Calculated properties

Formula & Symmetry & Case & Functional & Result & observed \\
\hline
rhombohedral Y-Rh-Sn compound Y3Rh4Sn & #166 & - & r2SCAN & CIELAB lightness 70; a* coordinate in CIELAB color space 2; CIE 1976 b* coordinate 3; chroma (C*ab) 4 & - \\
triclinic Y2Co(SO4)2(TeO3)2 & #2 & - & r²SCAN+U & conduction-band density-of-states effective mass 11 m_e; effective density of states in the conduction band at 300 K 9.6e+20 cm⁻³; energy separation to the next conduction band of the same spin 0.30 eV; energy separation to the opposite-spin conduction band minimum 0.35 eV; effective mass (holes) 13 m_e; density-of-states mass md* for holes 7.7 m_e & - \\
monoclinic MgAlO(PO4) & #14 & - & r2SCAN & hole effective mass at 11 degrees from the crystallographic c direction 3.3 m_e; effective mass of holes at 11° to the bc-plane normal 7.9 m_e; hole effective mass along the b axis 23 m_e & - \\
K3OAt & Pm-3m & - & r²SCAN+rVV10 & average electron effective mass 0.30 m_e & - \\
MnVF4 & P21/c & at 300 K & r²SCAN+U & phonon thermal conductivity (κph) 7.4 W/(m K); phonon thermal conductivity of the isotopically pure crystal 7.4 W/(m K); lattice thermal conductivity including grain-boundary scattering (100 nm grains) 5.7 W/(m K); lattice thermal diffusivity 2.7 mm²/s; CV per unit volume 2.77 MJ/(m³ K); Cv-weighted anharmonic phonon linewidth as % of frequency 2.3 & - \\
Ti2AlN & P63/mmc & - & PBEsol+DMFT & maximum dynamically screened moment of a d shell in the paramagnetic state 0.063 Bohr magnetons; maximum short-time (τ = 0) d-shell moment 1.553 Bohr magnetons; mass enhancement m*/m 1.165 & - \\
La4GeSb & - & (001) film, about 9 Å thick (on the ordered crystal's own axes), with Bi for the outermost Sb & PBEsol & mean NN distance 3.101 Å; geometric thickness (center to center of the outermost atoms) 7.131 Å; shortest interatomic distance between a substituted site and the remainder of the film 3.243 Å & - \\
tetragonal La2WO6 (lanthanum tungsten oxide) & #121 & - & r2SCAN & formation enthalpy -3.17 eV atom⁻¹ & La2WO6 (phase not stated): formation enthalpy -2807 kJ/mol \\